Task: estimate the DFT (r2SCAN) result for Lu2Co2Al [Immm].
Answer: plasma energy 2.60 eV, RMS Fermi velocity 2.47 ×10⁵ m/s, ρ0 × λ 19.9 ×10⁻¹⁶ Ω m², minimum unscreened plasma frequency 2.10 eV, largest principal plasma frequency 3.03 eV and product of resistivity and electron mean free path along the most favourable axis 15.9 ×10⁻¹⁶ Ω m²

Task: estimate the r2SCAN+U and HSE06 result for A-site-ordered perovskite SmCu3Fe4O12.
Answer: frequency of the highest polar LO mode 652 cm-1

Task: estimate the DFT (r2SCAN) result for intermetallic FePd3Pt2 [Cmmm] (remark: metallic, and in good metals electrons carry most of the heat).
Answer: PBEsol Wiedemann-Franz electronic thermal conductivity κel at 300 K 100 W/m·K, Pugh's ductility index (B/G) 2.82, longitudinal wave velocity 4.66 km s⁻¹, shear sound velocity 2.29 km s⁻¹, average sound velocity 2.57 km s⁻¹, Debye temperature TD 313 K and amorphous limit of the lattice thermal conductivity 0.86 W/m·K

Task: estimate the r2SCAN+U result for gadolinium iron garnet (Gd3Fe5O12).
Answer: electron effective mass 1.00 m0

Task: estimate the r2SCAN+rVV10 result for C8H16N2O2S2 [P21/c].
Answer: energy above the hull (EAH) 139 meV/atom, atomisation energy per atom 4.27 eV per atom and calculated density 1.38 g/cm3

Task: estimate the DFT (r2SCAN) result for the (120) surface plane of rhodium phosphate [Imma].
Answer: γ_surf 1.23 J/m²

Task: estimate the AFQMC result for LiCaBN2 [I-4m2].
Answer: atomisation energy per atom 4.887 eV per atom

Task: estimate the DFT (r2SCAN) result for SrCo3V4O12 (strontium cobalt vanadium oxide) [Im-3].
Answer: calculated density 5.507 g/cm3, mean distance to the closest neighbouring atom 1.983 Å, length of lattice vector a 7.356 Å and average nearest-neighbor distance at the 12-coordinate Sr site 2.626 Å

Q: What does r2SCAN+rVV10 give for LiCrP2S7 [C2]?
A: The electron effective mass me* along the b direction is 1.9 m0 and the electron effective mass me* along the a direction is 41 m0.

Task: estimate the DFT (r2SCAN) result for an In dopant on a Ta site (In_Ta) (site 1 of 2) in intermetallic TaIr [Pmma] (1 in 12).
Answer: DOS near EF (about ±0.4 eV) 0.693 states/eV per atom

Q: What does hybrid DFT (HSE06) give for RbTlCaCl4 [I4mm]?
A: The calculated direct gap Eg^dir is 5.48 eV, the calculated electronic band gap Eg with SOC included is 5.07 eV and the calculated direct band gap with SOC is 5.07 eV.

Task: estimate the DFT (PBEsol) result for intermetallic Rh2CuGa [Fm-3m] (on the lattice of Rh2CuSn).
Answer: electron-phonon mass enhancement parameter λ 0.298 and electron mean free path at 300 K 8.463 nm

Task: estimate the DFT (r2SCAN) result for LiHo3Ge2O8F2 [C2/c].
Answer: principal component of the electric field gradient at the lithium site 0.30 ×10²¹ V/m², ηQ(Li) 0.14, Li NQCC (absolute value) 0.292 MHz, highest NQR transition frequency for Li 0.146 MHz, principal component of the electric field gradient at the germanium site 7.22 ×10²¹ V/m² and ηQ(Ge) 0.45

Q: What does DFT (r2SCAN) give for Dy2O2(SO4) [C2/c]?
A: The frequency ω of the strongest infrared-active mode is 1049 cm-1, the infrared intensity IIR of the strongest IR-active phonon is 963 km/mol, the combined IR intensity of all vibrational modes is 6529 km/mol and the frequency of the highest polar LO mode is 1240 cm-1.

Task: estimate the HISS result for delafossite cuprous ferrite [R-3m].
Answer: lowest zone-centre optic mode frequency (negative when imaginary) 131.7 cm-1

Q: What does DFT (r2SCAN) give for intermetallic Ca3HfPt4 [P4/mmm]?
A: The ρλ along the worst axis is 24.4 ×10⁻¹⁶ Ω m².